Cu2MoO6 (copper molybdenum oxide) (space group C2/c, monoclinic) by DFT-r2SCAN → net magnetic moment 0.00 μB/formula unit
Mg2NiO3 (space group Immm) by DFT (LDA) → net magnetic moment 0.00 μB/formula unit
MnCr6Al6 intermetallic (space group Immm, orthorhombic) by PBEsol+SOC (remark: doubtful; another spin order may be lower) → net magnetic moment 3.88 μB/formula unit
Cr2Hg4As3I3 (space group Pm, monoclinic) by DFT (LDA) (remark: another spin order may be lower) → net magnetic moment 7.87 μB/formula unit
LaNi3Zn2 (space group P6/mmm) by DFT-PBEsol → net magnetic moment 0.00 μB/formula unit
KGa5SnP6 (potassium gallium tin phosphide) (space group P3m1, trigonal) by DFT-HSE06 → net magnetic moment 0.00 μB/formula unit
CsDyMgSe3 (cesium dysprosium magnesium selenide) (space group Cmcm, orthorhombic) by r²SCAN+rVV10 (remark: 4f moments left out) → net magnetic moment 0.00 μB/formula unit
Heusler AlFe2Ti by DFT (LDA) → net magnetic moment 0.84 μB/formula unit
PtSi2P4 (space group P-3m1) by r²SCAN+rVV10 → net magnetic moment 0.00 μB/formula unit
LaPt intermetallic (space group Cmcm, orthorhombic) by r²SCAN+rVV10 → net magnetic moment 0.00 μB/formula unit
Sc2AsI2 (space group P-3m1, trigonal) by DFT (LDA) → net magnetic moment 0.00 μB/formula unit
Bi2Ti4O11 (space group C2/c) by DFT-r2SCAN → net magnetic moment 0.00 μB/formula unit
Cs2Ni2O3 (cesium nickel oxide) (space group C2/m, monoclinic) by DFT-HSE06 → net magnetic moment 0.00 μB/formula unit
Rb2LiIrH6 (rubidium lithium iridium hydride) (space group Fm-3m, cubic) by r²SCAN+rVV10 → net magnetic moment 0.00 μB/formula unit
MnFe3 intermetallic (space group P4/mmm, tetragonal) by PW91 (remark: other calculations of this phase find no net moment) → net magnetic moment 7.38 μB/formula unit
Zn3In2Te6 (zinc indium telluride) (space group C2, monoclinic) by r²SCAN+rVV10 → net magnetic moment 0.00 μB/formula unit
KOH·2H2O (space group P4mm) by DFT-PBEsol → net magnetic moment 0.00 μB/formula unit
EuIr2Ge2 (space group I4/mmm) by DFT-r2SCAN → net magnetic moment 6.92 μB/formula unit
aluminum trifluoride (space group P-62c, hexagonal) by DFT-r2SCAN → net magnetic moment 0.00 μB/formula unit
Y3Ni6N (yttrium nickel nitride) (space group Pm, monoclinic) by DFT-r2SCAN (remark: the magnetic order is undecided) → net magnetic moment 1.33 μB/formula unit
Mn3As (manganese arsenide) (space group Pm-3n, cubic) by DFT (LDA) → net magnetic moment 2.95 μB/formula unit
CaPd3P2 (space group P-3m1) by DFT-r2SCAN → net magnetic moment 0.00 μB/formula unit
Te2Se2O3 (space group P-62c, hexagonal) by r²SCAN+rVV10 → net magnetic moment 0.00 μB/formula unit
Co3Cu4Ni intermetallic (space group Pm, monoclinic) by DFT-HSE06 (remark: another spin order may be lower) → net magnetic moment 6.60 μB/formula unit